Calculated properties

DFT-r2SCAN predicts that intermetallic Mn2CoRu (space group P4/mmm, no. 123) has a modulus of rigidity of 108 GPa, a Young's modulus of 274 GPa, a Poisson's ratio (μ) of 0.27, a ρ of 8.94 g/cc, an inverse volume compressibility of 194 GPa and an A^U of 0.61.

DFT-HSE06 gives O-site As in double perovskite NbCoSr2O6 (space group Fm-3m, no. 225) (1 in every 24 substituted) (remark: doubtful) a calculated largest energy gap near the Fermi level of 0.742 eV.

DFT-r2SCAN predicts that the nickel palladium aluminum germanide NiPd3AlGe3 (space group Pm, no. 6) has a bulk elastic modulus of 141 GPa.

r2SCAN + SOC gives electron transport in copper gallium tin selenide CuGaSnSe4 (space group I-4, no. 82) (remark: The undoped crystal's own electrons and holes change the coefficient by 10 μV/K or more up to 10¹⁸ per cm³ at 900 K, and the second set's often at heavier doping and lower temperature too. Those values hang on the gap, and on giving electrons and holes the same relaxation time. r2SCAN usually makes a gap too narrow. HSE06 gives these bands a gap of 1.31 eV) a maximum S²σ/τ at room temperature for abs(S) ≥ 100 μV/K of 1.4 ×10¹⁰ W/(m K² s) and a maximum S²σ/τ at 600 K for abs(S) ≥ 100 μV/K of 16 ×10¹⁰ W/(m K² s).

r2SCAN + SOC gives Ba2GeSe4 (space group P2_1/m, no. 11) an undoped thermopower at 900 K with ∇T along the direction of best electrical conduction of 336 μV/K, a Seebeck coefficient α without doping (second most conductive axis, T = 900 K) of -828 μV/K and an undoped Seebeck coefficient along the third-best conducting direction at 900 K of 1 μV/K.

PBE0 gives O-site F next to Hf-site Si in ordered Hf0.5Zr0.5O2 (space group Pc, no. 7) (ordered mixed crystal) (remark: some electrons of F_O–Si_Hf(-2) may be the host's own; some electrons of F_O–Si_Hf(-3) may be the host's own) a (2−/3−) CTL above the VBM of 5.78 eV.

DFT-r2SCAN gives intermetallic NiIr2Cu (space group P4mm, no. 99) a Ni 3d PDOS at EF (states/eV/Ni atom) of 1.32, an Ir 5d PDOS at EF (states/eV/Ir atom) of 0.94 and a Cu 3d PDOS at EF (states/eV/Cu atom) of 0.22.

DFT-r2SCAN gives Zn4B6O12S (space group I-43m, no. 217) a hull distance of 0.0 meV atom⁻¹, a cohesive energy per atom of 5.74 eV per atom and a ρ of 4.13 g/cc.

Boltzmann equation in r2SCAN+rVV10 gives WSi4As2P4 (space group P-6m2, no. 187) a Wigner coherence term as a fraction of the total lattice thermal conductivity at room temperature (r2SCAN, Boltzmann transport) of 0.14 %, a maximum-to-minimum directional phonon thermal conductivity ratio at room temperature from vdW-corrected r²SCAN of 45.0, a smallest principal value of the lattice thermal conductivity tensor at room temperature from the Boltzmann transport equation with r²SCAN of 2.02 W/(m·K), a r2SCAN+vdW average phonon linewidth-to-frequency ratio at room temperature of 0.3 % and an isotropic average of the lattice thermal conductivity tensor at room temperature (Boltzmann transport, r2SCAN meta-GGA) of 61.21 W/(m·K).

r2SCAN+D3(BJ) gives ZnSeO4 (space group I4_1/a, no. 88) (under uniaxial strain of -0.75% in the [100] direction) a threshold energy for strong absorption (10 per micrometer) of 4.409 eV, a power reflection coefficient at 589 nm of 10.97 %, a refractive index at a wavelength of 589 nm of 1.991, a 589 nm extinction coefficient of 0.000, a refractive index at a wavelength of 193 nm of 1.986 and a 193 nm extinction coefficient of 0.557.

DFT-r2SCAN predicts that K2NaDyF6 (space group I4/m) (remark: 4f levels left out) has a hull distance of 36 meV atom⁻¹ and a ρ of 3.85 g/cc.

DFT-PBEsol predicts that the potassium silver copper telluride K2AgCuTe2 (space group P-6m2, no. 187) has a lowest zone-center optical phonon frequency (negative if imaginary) of 38.02 cm⁻¹, a direction-averaged lattice contribution to the thermal conductivity at room temperature of 1.008 W/(m·K), a κ_lat ⊥ c at room temperature of 1.333 W/(m·K), a lattice thermal conductivity parallel to c (300 K) of 0.359 W/(m·K) and a mean κ_lat of the monoisotopic crystal at room temperature of 1.013 W/(m·K).